{"formula": "PrBS3", "sg": "Pna21", "xc": "PBE", "volume of the conventional unit cell [Å³]": 420.0, "number of formula units Z": 4}
{"formula": "In3Pb2Se2", "sg": "R-3m", "xc": "r2SCAN", "volume of the conventional unit cell (hexagonal axes, Z = 3) [Å³]": 586.1}